DFT results

formula  space group  case  theory  phonon frequency below which 50% of the heat is carried [cm^-1]  phonon frequency below which 90% of the heat is carried [cm^-1]
CsGdZnSe3 (cesium gadolinium zinc selenide)  Cmcm, orthorhombic  T/K = 300  r2SCAN+rVV10  40  103
CsVN2 (cesium vanadium nitride)  Fd-3m, cubic  T/K = 600  r2SCAN  219  450
Cu2NiMn3O8 (copper nickel manganese oxide)  R-3m, rhombohedral  T/K = 600  r2SCAN+U  71  218
Cs2LiNbS4 (cesium lithium niobium sulfide)  P-1, triclinic  T/K = 300  r2SCAN+rVV10  23  63
MnFe2F6  P42/mnm  at 300 K  r2SCAN+U  73  187
MnAlO3 (manganese aluminum oxide)  P-1, triclinic  T/K = 600  r2SCAN+U  118  370
NiSi  Pmmn  at 300 K  r2SCAN  102  192
GeVO4  I4_1md, tetragonal  T/K = 600  r2SCAN+U  105  315